Crystal  Symmetry  Case  Functional  Remark  Result
HfSi  Cmcm  -  r2SCAN  -  worst-axis resistivity scaling figure of merit ρ0 × λ 24.6 ×10⁻¹⁶ Ω m²
Tl2WBr6  Fm-3m  biaxially strained by -2% in the (111) plane  PBEsol  -  calculated bandgap 0.00 eV
MgRhOsO6  P42nm  -  r2SCAN  -  energy above the convex hull 6 meV per atom; cohesive energy Ec 5.08 eV atom⁻¹; volumetric mass density 7.21 g/cm3; ΔHf (incl. SOC) -1.490 eV atom⁻¹
Tl2BaCeCl8  Pmmm  -  r2SCAN+rVV10  -  cell volume per atom 30.0 Å^3/atom
Ni2Sb3As  Pm  -  r2SCAN  -  mean Bader effective charge QB of Ni -0.20 e; mean Bader effective charge QB of Sb 0.22 e; mean Bader effective charge QB of As -0.26 e
Mg2ZnTe3(010) surface  Cc  6.7 Å thick film  PBEsol  -  calculated bandgap 1.91 eV
PdPt8B5  C2/m  -  r2SCAN  -  orbital-resolved DOS at EF for Pd 4d (eV⁻¹ per Pd atom) 0.19; orbital-resolved DOS at EF for Pt 5d (eV⁻¹ per Pt atom) 0.15; orbital-resolved DOS at EF for B 2p (eV⁻¹ per B atom) 0.13
MgMnSi2O6  C2/c  T = 600 K  r2SCAN+U  -  lattice thermal conductivity along the a axis 2.3 W/mK; lattice thermal conductivity κl in the b direction 1.8 W/mK; κ_lat (c axis) 4.0 W/mK
Mn3NiIr4  Pmmm  (001) surface, ending in MnIr over NiIr  r2SCAN  -  vacuum work function 4.98 eV
Hf2N2Se  P63/mmc  interstitial Hf, at the defect's most favorable μ limit  r2SCAN with HSE06 band edges  further charges may be stable  formation energy with the Fermi level at midgap 4.18 eV
Ti2IrPd2PtAl2  P-4m2  -  r2SCAN  -  main component Vzz of the EFG tensor at Ti 0.80 ×10²¹ V/m²; quadrupole asymmetry parameter for titanium 0.71; size of the Ti NMR quadrupolar coupling CQ 4.80 MHz; highest zero-field quadrupole resonance frequency of the Ti nuclei 0.973 MHz; main component Vzz of the EFG tensor at Al 0.38 ×10²¹ V/m²; quadrupole asymmetry parameter for aluminum 0.50
MnP-type RuP  -  -  PBEsol  -  reflectivity R(λ = 589 nm) 44.61 %; optical constant n at 589 nm 3.828; k (589 nm) 2.082; optical constant n at 193 nm 2.438; k (193 nm) 2.584
C18H20N4O8  P-1  -  r2SCAN+rVV10 shifted to the HSE06 gap  -  n∞ 1.75; ion-clamped dielectric constant 3.06; optical constant n at 589 nm 1.80; birefringence Δn at long wavelengths 0.353; birefringence at 589 nm 0.397; Abbe value 19
MgZrN2  R-3m  biaxially strained by +2% in the (0001) plane  r2SCAN  -  cell length a 3.277 angstrom; lattice parameter c 15.25 angstrom; volumetric mass density 5.042 g/cm3; average nearest-neighbor distance 2.261 angstrom; shortest bond length from Mg to its first coordination sphere 2.317 angstrom; maximum distance from Mg to its first-shell neighbors 2.317 angstrom
HfNiRhSn  F-43m  -  r2SCAN  -  G 37.8 GPa; elastic modulus 106 GPa; lateral contraction ratio ν 0.40; volumetric mass density 11.8 g/cm3; K 180 GPa; Ranganathan–Ostoja-Starzewski anisotropy index 2.5
SrCoSi(100) surface  P4/nmm  3.9 Å thick film  HSEsol  -  density of electronic states g(E) within roughly 0.2 eV on either side of the Fermi level 0.437 states/eV per atom